Task: estimate the r²SCAN result for Y5BSe4 (I4/m, No. 87) (remark: metallic, and in good metals electrons carry most of the heat).
Answer: electronic heat conductivity λe at room temperature by the Wiedemann–Franz–Lorenz law 25 W/mK, K/μ 1.51, speed of longitudinal sound waves 5.19 km s⁻¹, vt 3.08 km s⁻¹, Debye-averaged speed of sound 3.41 km s⁻¹, θD 355 K and minimal lattice thermal conductivity (k_min) 0.77 W/mK

Task: estimate the r²SCAN result for BaLaRu2Ge2 (P4mm, No. 99) (remark: metallic, and in good metals electrons carry most of the heat).
Answer: electronic heat conductivity λe at room temperature by the Wiedemann–Franz–Lorenz law 8.8 W/mK, K/μ 1.51, speed of longitudinal sound waves 3.39 km s⁻¹, vt 2.01 km s⁻¹, Debye-averaged speed of sound 2.22 km s⁻¹, θD 227 K and minimal lattice thermal conductivity (k_min) 0.48 W/mK

Q: What does r²SCAN give for V3Mo2Rh (P4/mmm, No. 123) (remark: metallic, and in good metals electrons carry most of the heat)?
A: The electronic heat conductivity λe at room temperature by the Wiedemann–Franz–Lorenz law is 22 W/mK, the K/μ is 3.29, the speed of longitudinal sound waves is 6.18 km s⁻¹, the vt is 2.87 km s⁻¹, the Debye-averaged speed of sound is 3.24 km s⁻¹, the θD is 399 K and the minimal lattice thermal conductivity (k_min) is 1.1 W/mK.

Q: What does r²SCAN give for Mo3B2 (P4/mbm) (at 300 K) (remark: metallic, and in good metals electrons carry most of the heat; the lattice part leaves out scattering by electrons, so may be too high)?
A: The electronic heat conductivity λe at room temperature by the Wiedemann–Franz–Lorenz law is 34 W/mK, the lattice thermal conductivity κL in the a direction is 30 W/mK, the lattice thermal conductivity along the b axis is 30 W/mK and the κL along c is 35 W/mK.

Task: estimate the r²SCAN result for Zr4C3 (C2/m, No. 12) (remark: metallic, and in good metals electrons carry most of the heat).
Answer: electronic heat conductivity λe at room temperature by the Wiedemann–Franz–Lorenz law 24 W/mK, K/μ 1.59, speed of longitudinal sound waves 7.21 km s⁻¹, vt 4.22 km s⁻¹, Debye-averaged speed of sound 4.68 km s⁻¹, θD 566 K and minimal lattice thermal conductivity (k_min) 1.4 W/mK

Q: What does r²SCAN give for Zr4SnC2As (P-6m2, No. 187) (remark: metallic, and in good metals electrons carry most of the heat)?
A: The electronic heat conductivity λe at room temperature by the Wiedemann–Franz–Lorenz law is 32 W/mK, the K/μ is 1.55, the speed of longitudinal sound waves is 6.31 km s⁻¹, the vt is 3.71 km s⁻¹, the Debye-averaged speed of sound is 4.11 km s⁻¹, the θD is 474 K and the minimal lattice thermal conductivity (k_min) is 1.1 W/mK.

Task: estimate the r²SCAN result for Y2Ni2Te (P-6m2, No. 187) (remark: metallic, and in good metals electrons carry most of the heat).
Answer: electronic heat conductivity λe at room temperature by the Wiedemann–Franz–Lorenz law 8.3 W/mK, K/μ 2.70, speed of longitudinal sound waves 4.42 km s⁻¹, vt 2.20 km s⁻¹, Debye-averaged speed of sound 2.47 km s⁻¹, θD 262 K and minimal lattice thermal conductivity (k_min) 0.62 W/mK

Task: estimate the r²SCAN result for YHg (Pm-3m, No. 221) (remark: metallic, and in good metals electrons carry most of the heat).
Answer: electronic heat conductivity λe at room temperature by the Wiedemann–Franz–Lorenz law 23 W/mK, K/μ 2.38, speed of longitudinal sound waves 3.48 km s⁻¹, vt 1.81 km s⁻¹, Debye-averaged speed of sound 2.02 km s⁻¹, θD 205 K and minimal lattice thermal conductivity (k_min) 0.46 W/mK

Task: estimate the r²SCAN result for LaMgCu2Ge2 (P-3m1, No. 164) (remark: metallic, and in good metals electrons carry most of the heat).
Answer: electronic heat conductivity λe at room temperature by the Wiedemann–Franz–Lorenz law 32 W/mK, K/μ 1.64, speed of longitudinal sound waves 4.98 km s⁻¹, vt 2.89 km s⁻¹, Debye-averaged speed of sound 3.21 km s⁻¹, θD 361 K and minimal lattice thermal conductivity (k_min) 0.86 W/mK

Q: What does r²SCAN give for Hf2PdAu3 (P4mm, No. 99) (remark: metallic, and in good metals electrons carry most of the heat)?
A: The electronic heat conductivity λe at room temperature by the Wiedemann–Franz–Lorenz law is 36 W/mK, the K/μ is 2.67, the speed of longitudinal sound waves is 4.03 km s⁻¹, the vt is 2.01 km s⁻¹, the Debye-averaged speed of sound is 2.26 km s⁻¹, the θD is 257 K and the minimal lattice thermal conductivity (k_min) is 0.65 W/mK.

Q: What does r²SCAN give for LaPtGa2Al (Imm2) (remark: metallic, and in good metals electrons carry most of the heat)?
A: The electronic heat conductivity λe at room temperature by the Wiedemann–Franz–Lorenz law is 27 W/mK, the K/μ is 2.16, the speed of longitudinal sound waves is 4.38 km s⁻¹, the vt is 2.34 km s⁻¹, the Debye-averaged speed of sound is 2.62 km s⁻¹, the θD is 287 K and the minimal lattice thermal conductivity (k_min) is 0.68 W/mK.

Q: What does r²SCAN give for Ta2Nb3Mo2 (R-3m, No. 166) (remark: metallic, and in good metals electrons carry most of the heat)?
A: The electronic heat conductivity λe at room temperature by the Wiedemann–Franz–Lorenz law is 46 W/mK, the K/μ is 4.26, the speed of longitudinal sound waves is 4.87 km s⁻¹, the vt is 2.06 km s⁻¹, the Debye-averaged speed of sound is 2.33 km s⁻¹, the θD is 268 K and the minimal lattice thermal conductivity (k_min) is 0.75 W/mK.